First-principles data

| crystal | space group | case | functional | remark | result |
|---|---|---|---|---|---|
| Na2ReF6 | P4_2/mnm | - | r2SCAN | - | field gradient Vzz (Na) 0.49 ×10²¹ V/m²; field gradient's asymmetry (Na) 0.70; quadrupole coupling size (Na) 1.24 MHz; highest NQR line (Na) 0.669 MHz; field gradient Vzz (Re) 7.25 ×10²¹ V/m²; field gradient's asymmetry (Re) 0.47 |
| La2NTeF | I-4m2 | - | r2SCAN | - | electron mass (in the ab plane) 0.55 m_e; electron mass (along c) 6.3 m_e |
| RbCl3 | R-3m | - | PBEsol | - | volume 42 Å³ per atom |
| BaTaNbO6 | P63 | - | r2SCANh | - | electronic permittivity 3.68; lowest optical vibration at Γ 47 cm⁻¹; highest vibration at Γ, with the longitudinal shift 795 cm⁻¹ |
| NaEuP3O9 | P-1 | - | r2SCAN | - | other spins edge below the valence band top 5.50 eV; other spins edge above the conduction band bottom 0.12 eV |
| ZrTi5Fe6 | Cmmm | - | r2SCAN | - | states at the Fermi level 0.19 per eV per atom |
| AuCrSe4 | P2/m | at 600 K | r2SCAN | - | median speed (heat carriers along the worst direction) 1.1 km/s; median lifetime (heat carriers along the worst direction) 24 ps |
| AlAs/GaAsP (6.25% P) heterostructure, (001) orientation, at the in-plane lattice constant of AlAs | - | - | HSE06 + spin-orbit coupling | - | electron barrier from the first layer into the second -0.086 eV; hole barrier from the first layer into the second -0.588 eV; calculated first layer's gap 1.992 eV; calculated second layer's gap 1.318 eV |
| Zn2(O2)F4 | Cm | - | r2SCAN+rVV10 | - | volume 13 Å³ per atom |
| Ta8Mn | I4/mmm | - | r2SCAN | - | unscreened plasma energy of free electrons 5.63 eV; least unscreened plasma energy over polarisations 4.97 eV; lowest plasmon 21.41 eV; plasmonic quality −ε1/ε2 at 633 nm 0.32; sunlight absorbed by an opaque piece 34 %; daylight through a 10 nm film 29 % |
| 4H-carborundum | - | Co_i migration, singly positive, unpaired electrons: 2 | r2SCAN | - | migration barrier (within the (0 0 1) plane) 1.98 eV; upper bound on the migration barrier (in all three dimensions) 2.52 eV |
| YMg4S5 | I4/mmm | - | r2SCAN | - | permittivity at 633 nm (ε1) 2.8; permittivity at 633 nm (ε2) 0.72 |
| SrHg2As2 | R-3m | - | PBEsol+D3(BJ) | doubtful: it includes the strain energy of another functional's geometry | formation energy -0.3 eV per atom |
| YNiGa3Ge | I4mm | - | r2SCAN | - | bulk modulus 93 GPa |
| La2Mg3Ag | Pmm2 | - | r2SCAN | metallic, and in good metals electrons carry most of the heat | bulk over shear modulus 1.85; longitudinal sound speed 3.75 km/s; transverse sound speed 2.10 km/s; mean sound speed 2.34 km/s; Debye temperature 232 K; minimum lattice thermal conductivity 0.49 W/(m K) |
| SnSe2 bilayer | - | - | r2SCAN+rVV10 | - | normal stiffness 42.5 GPa/nm; shear stiffness 15.9 GPa/nm; gap between the layers' outermost nuclei 3.09 Å |